Calculated properties

Rb6HgSe4 in P63mc by r²SCAN+rVV10 shifted to the HSE06 gap → refractive index at long wavelengths 2.04, electronic permittivity 4.17, refractive index at 589 nm 2.26, birefringence at long wavelengths 0.013, birefringence at 589 nm 0.020, onset of direct absorption at 1 per μm 2.26 eV